DFT results

formula; symmetry; functional; net moment [μB/formula unit]
BiGaO3; Pm; DFT (r2SCAN); 0.00